{"formula": "ScYAs", "sg": "P4/nmm, no. 129", "xc": "r²SCAN", "phonon-limited in-plane resistivity ρ_ab at 300 K [μΩ·cm]": 32.74, "c-axis resistivity due to electron-phonon scattering at 300 K [μΩ·cm]": 254.6, "EPC constant λ": 0.327, "average distance an electron travels between collisions at 300 K [nm]": 4.183}
{"formula": "GaPdZr", "sg": "P-6m2, no. 187", "xc": "GGA-PBEsol", "remark": "doubtful: two programs disagree under PBEsol", "phonon-limited in-plane resistivity ρ_ab at 300 K [μΩ·cm]": 68.40}
{"formula": "Au4HfY", "sg": "P4/mmm, no. 123", "xc": "r²SCAN", "phonon-limited in-plane resistivity ρ_ab at 300 K [μΩ·cm]": 14.04, "c-axis resistivity due to electron-phonon scattering at 300 K [μΩ·cm]": 46.69, "EPC constant λ": 0.235, "average distance an electron travels between collisions at 300 K [nm]": 13.14}
{"formula": "BaCuSiGe2", "sg": "I4mm", "xc": "GGA-PBEsol", "phonon-limited in-plane resistivity ρ_ab at 300 K [μΩ·cm]": 8.546, "c-axis resistivity due to electron-phonon scattering at 300 K [μΩ·cm]": 53.19, "EPC constant λ": 0.258, "average distance an electron travels between collisions at 300 K [nm]": 17.05}
{"formula": "WHfC", "sg": "P31m, no. 157", "xc": "r²SCAN", "phonon-limited in-plane resistivity ρ_ab at 300 K [μΩ·cm]": 65.40, "c-axis resistivity due to electron-phonon scattering at 300 K [μΩ·cm]": 77.69, "EPC constant λ": 0.382, "average distance an electron travels between collisions at 300 K [nm]": 3.950}
{"formula": "Zr2C", "sg": "P-3m1, no. 164", "xc": "r²SCAN", "phonon-limited in-plane resistivity ρ_ab at 300 K [μΩ·cm]": 20.22, "c-axis resistivity due to electron-phonon scattering at 300 K [μΩ·cm]": 47.91, "EPC constant λ": 0.257, "average distance an electron travels between collisions at 300 K [nm]": 7.389}
{"formula": "AlCu6Zr", "sg": "P4/mmm, no. 123", "case": "same cell size and shape as ZrNi6Al", "xc": "r²SCAN", "phonon-limited in-plane resistivity ρ_ab at 300 K [μΩ·cm]": 24.40, "c-axis resistivity due to electron-phonon scattering at 300 K [μΩ·cm]": 59.58, "EPC constant λ": 0.433, "average distance an electron travels between collisions at 300 K [nm]": 4.584}
{"formula": "Ag3Cu", "sg": "P63/mmc", "case": "on the lattice of Pt3Cu", "xc": "r²SCAN", "phonon-limited in-plane resistivity ρ_ab at 300 K [μΩ·cm]": 2.297, "c-axis resistivity due to electron-phonon scattering at 300 K [μΩ·cm]": 1.854, "EPC constant λ": 0.151, "average distance an electron travels between collisions at 300 K [nm]": 41.06}